When DyPt2Ge2 [P4/nmm] is calculated with DFT (r2SCAN) (remark: 4f levels left out), the energy above the convex hull is 16 meV atom⁻¹, the total DOS at the Fermi energy is 0.51 per eV per atom, the unenhanced Sommerfeld coefficient γ is 6.00 mJ/(mol K²), the crystallographic density D_x is 12.63 g/cm³ and the formation energy per atom including spin-orbit coupling is -0.910 eV/atom.
We ran DFT (r2SCAN) on ScZrGaAl [P2/m] and found that its energy above the convex hull is 108 meV atom⁻¹, its cohesive energy is 4.56 eV/atom, its total DOS at the Fermi energy is 0.56 per eV per atom, its unenhanced Sommerfeld coefficient γ is 5.28 mJ/(mol K²) and its crystallographic density D_x is 5.11 g/cm³.
We ran DFT (r2SCAN) on SrCaAgSi3 [Fmmm] and found that its energy above the convex hull is 9 meV atom⁻¹, its cohesive energy is 3.97 eV/atom, its total DOS at the Fermi energy is 0.14 per eV per atom, its unenhanced Sommerfeld coefficient γ is 1.92 mJ/(mol K²) and its crystallographic density D_x is 3.89 g/cm³.
We ran DFT (r2SCAN) on Ca2Ni2Rh [Immm] and found that its energy above the convex hull is 29 meV atom⁻¹, its cohesive energy is 4.02 eV/atom, its total DOS at the Fermi energy is 0.42 per eV per atom, its unenhanced Sommerfeld coefficient γ is 5.00 mJ/(mol K²) and its crystallographic density D_x is 5.44 g/cm³.
We ran DFT (r2SCAN) on SrCa2LaPt [P4/mmm] and found that its energy above the convex hull is 32 meV atom⁻¹, its cohesive energy is 3.63 eV/atom, its total DOS at the Fermi energy is 0.56 per eV per atom, its unenhanced Sommerfeld coefficient γ is 6.60 mJ/(mol K²), its crystallographic density D_x is 4.35 g/cm³ and its formation energy per atom including spin-orbit coupling is -0.492 eV/atom.
We ran DFT (r2SCAN) on Ta4GaC2 [Cmcm] and found that its energy above the convex hull is 63 meV atom⁻¹, its cohesive energy is 7.69 eV/atom, its total DOS at the Fermi energy is 0.37 per eV per atom, its unenhanced Sommerfeld coefficient γ is 6.09 mJ/(mol K²), its crystallographic density D_x is 14.16 g/cm³ and its formation energy per atom including spin-orbit coupling is -0.571 eV/atom.
When La8Sn2Ge [C2/m] is calculated with DFT (r2SCAN), the energy above the convex hull is 84 meV atom⁻¹, the cohesive energy is 4.35 eV/atom, the total DOS at the Fermi energy is 1.04 per eV per atom, the unenhanced Sommerfeld coefficient γ is 27.0 mJ/(mol K²), the crystallographic density D_x is 6.62 g/cm³ and the formation energy per atom including spin-orbit coupling is -0.550 eV/atom.
We ran DFT (r2SCAN) on Ca5Pd4 [C2/m] and found that its energy above the convex hull is 23 meV atom⁻¹, its cohesive energy is 3.60 eV/atom, its total DOS at the Fermi energy is 0.36 per eV per atom, its unenhanced Sommerfeld coefficient γ is 7.56 mJ/(mol K²) and its crystallographic density D_x is 4.69 g/cm³.